First-principles data

Within DFT (PBEsol), ordered NiGe0.75Si0.25 (P21/m, monoclinic) is found to have a (1/ρ)(dρ/dT) at room temperature of 0.37 % per K, a 77 K resistivity of 1.5 μΩ·cm, a 300 K resistivity of a 8 nm line along the most conductive of the three axes of 19 μΩ·cm, a current-weighted carrier mean free path ℓ (300 K) of 13 nm, a τ_Drude (300 K) of 18 fs and an electronic thermal conductivity from the Wiedemann–Franz law at room temperature of 69 W/m·K.

Within PBEsol + SOC, Cu3SbSe4 (I-42m, tetragonal) is found to have a (1/ρ)(dρ/dT) at room temperature of 0.35 % per K, a 77 K resistivity of 12 μΩ·cm, a current-weighted carrier mean free path ℓ (300 K) of 7.0 nm, a τ_Drude (300 K) of 16 fs, an electronic thermal conductivity from the Wiedemann–Franz law at room temperature of 12 W/m·K and a free-carrier plasma frequency of 2.2 eV.

Within DFT (r2SCAN), inverse perovskite InLa3N is found to have a (1/ρ)(dρ/dT) at room temperature of 0.37 % per K, a 77 K resistivity of 6.8 μΩ·cm, a 300 K resistivity of a 8 nm line along the most conductive of the three axes of 58 μΩ·cm, a current-weighted carrier mean free path ℓ (300 K) of 6.8 nm, a τ_Drude (300 K) of 13 fs and an electronic thermal conductivity from the Wiedemann–Franz law at room temperature of 18 W/m·K.

Sc3GeN (Cmcm, orthorhombic) was studied in DFT (r2SCAN), where its (1/ρ)(dρ/dT) at room temperature equals 0.38 % per K, its 77 K resistivity equals 6.1 μΩ·cm, its 300 K resistivity of a 8 nm line along the most conductive of the three axes equals 25 μΩ·cm, its current-weighted carrier mean free path ℓ (300 K) equals 4.5 nm, its τ_Drude (300 K) equals 9.7 fs and its electronic thermal conductivity from the Wiedemann–Franz law at room temperature equals 17 W/m·K.

CuTiSi (Pnma, orthorhombic) was studied in DFT (r2SCAN), where its (1/ρ)(dρ/dT) at room temperature equals 0.39 % per K, its 77 K resistivity equals 4.7 μΩ·cm, its 300 K resistivity of a 8 nm line along the most conductive of the three axes equals 42 μΩ·cm, its current-weighted carrier mean free path ℓ (300 K) equals 4.6 nm, its τ_Drude (300 K) equals 16 fs and its electronic thermal conductivity from the Wiedemann–Franz law at room temperature equals 17 W/m·K.

Within PBEsol + SOC, InPt2Y (P63/mmc, hexagonal) is found to have a (1/ρ)(dρ/dT) at room temperature of 0.35 % per K, a 77 K resistivity of 5.3 μΩ·cm, a 300 K resistivity of a 8 nm line along the most conductive of the three axes of 38 μΩ·cm, a current-weighted carrier mean free path ℓ (300 K) of 6.3 nm, a τ_Drude (300 K) of 9.7 fs and an electronic thermal conductivity from the Wiedemann–Franz law at room temperature of 28 W/m·K.

Within DFT (r2SCAN), Mo2AlC (R3m) is found to have a (1/ρ)(dρ/dT) at room temperature of 0.41 % per K, a 77 K resistivity of 1.7 μΩ·cm, a 300 K resistivity of a 8 nm line along the most conductive of the three axes of 21 μΩ·cm, a current-weighted carrier mean free path ℓ (300 K) of 7.0 nm, a τ_Drude (300 K) of 11 fs and an electronic thermal conductivity from the Wiedemann–Franz law at room temperature of 45 W/m·K.

RuV5Si2 (P-4m2, tetragonal) was studied in DFT (r2SCAN), where its (1/ρ)(dρ/dT) at room temperature equals 0.41 % per K, its 77 K resistivity equals 3.4 μΩ·cm, its 300 K resistivity of a 8 nm line along the most conductive of the three axes equals 59 μΩ·cm, its current-weighted carrier mean free path ℓ (300 K) equals 3.5 nm, its τ_Drude (300 K) equals 11 fs and its electronic thermal conductivity from the Wiedemann–Franz law at room temperature equals 15 W/m·K.